The (100) facet of orthorhombic hafnium titanium nitride (HfTi$_2$N$_2$) (Immm, #71) (4.6 Å thick film) was studied in PBEsol, where its surface energy equals 3.06 J/m2.
The (10$\bar{1}$1) facet of rhombohedral zinc nickel oxide (ZnNiO$_2$) (R$\bar{3}$m, #166) (top layer a half layer of Zn, then O) was studied in r2SCAN+U, where its surface energy equals 1.73 J/m2.
The (11$\bar{1}$) facet of monoclinic copper tin antimonide (CuSn$_2$Sb$_3$) (Cc, #9) was studied in r2SCAN, where its surface energy equals 0.50 J/m2.
Within r2SCAN, the (110) surface of Ag2GeO3 (Cmc21) (ending in Ag over O) is found to have a surface energy of 0.60 J/m2.
Within r2SCAN, the (0001) facet of trigonal titanium aluminum nitride (Ti$_6$Al$_2$N) (P$\bar{3}$m1, #164) (top layer Ti$_3$Al, then N) is found to have a surface energy of 2.04 J/m2.
Within r2SCAN, the (301) surface of SrGa2Te4 (I-4) (remark: perhaps lowered by a distortion) is found to have a surface energy of 0.37 J/m2.
Within HSE06, the (11$\bar{2}$0) facet of hexagonal calcium lanthanum palladium germanide (CaLaPd$_4$Ge$_2$) (P$\bar{6}$m2, #187) (4.3 Å thick film) (remark: doubtful: it includes the strain energy of another functional's geometry) is found to have a surface energy of 0.93 J/m2.
The (100) facet of orthorhombic titanium palladium germanide (TiPdGe) (Pnma, #62) (top layer Ti, then Pd) was studied in r2SCAN, where its surface energy equals 2.03 J/m2.
Within r2SCAN, the (201) facet of orthorhombic indium tantalum oxide (In$_3$TaO$_7$) (C222$_1$, #20) (remark: perhaps lowered by a distortion) is found to have a surface energy of 0.93 J/m2.
The (100) facet of tetragonal BaTi$_2$As$_2$O (P4/mmm, #123) (top layer a half layer of TiAs$_2$, then BaTiO) was studied in r2SCAN, where its surface energy equals 1.08 J/m2.
The (110) facet of tetragonal titanium niobium nitride (TiNb$_2$N) (P4/nmm, #129) was studied in r2SCAN, where its surface energy equals 1.84 J/m2.
The (101) surface of Mn3B2 (P4/mbm) (5.1 Å film) was studied in AM05 (remark: doubtful: it includes the strain energy of another functional's geometry), where its surface energy equals 3.75 J/m2.